Task: estimate the r2SCAN meta-GGA result for Al3CdRu2 in P4/mmm.
Answer: unit-cell volume 89.51 Å³ and number of formula units Z 1

Task: estimate the DFT (PBEsol) result for Pd5PtTa4 in Cmmm.
Answer: unit-cell volume 311.6 Å³ and number of atoms in the cell 20

Task: estimate the SevenNet-l3i5 (machine-learned potential) result for C2SiTa in P1.
Answer: unit-cell volume 96.49 Å³ and number of formula units Z 2

Q: What does HSE06 hybrid DFT give for Au2Nb in P6/mmm?
A: The unit-cell volume (3 atoms) is 51.25 Å³.